Calculations on S4 Si1 Sn2 [P2₁/c] with r2SCAN and r2SCAN+rVV10 yield a largest ωLO among the polar modes of 561 cm-1. With r²SCAN, we obtain for Ag1 As1 O4 [C2/c] a largest ωLO among the polar modes of 867 cm-1. With r2SCAN and HSE06, we obtain for Cu1 F6 Pt1 [P1̄] a largest ωLO among the polar modes of 650 cm-1. Calculations on Ba1 Co1 O1 S1 [Cmcm] with r2SCAN and HSE06 yield a largest ωLO among the polar modes of 644 cm-1. Calculations on Au1 Ba2 P1 [Fm3̄m] with r2SCAN and r2SCAN+rVV10 yield a largest ωLO among the polar modes of 213 cm-1. Calculations on Mn1 O5 Sr2 Ti1 [Ima2] with r2SCAN+U and HSE06 yield a largest ωLO among the polar modes of 674 cm-1. With r2SCAN+U and HSE06, we obtain for Fe1 O6 Pd1 Pt2 [Cmmm] a largest ωLO among the polar modes of 728 cm-1. Calculations on Cs1 Pt2 Se3 [R3̄m] with r2SCAN and r2SCAN+rVV10 yield a largest ωLO among the polar modes of 232 cm-1. With r²SCAN, we obtain for Dy2 O4 Se1 Si1 [Pbcm] a largest ωLO among the polar modes of 1001 cm-1.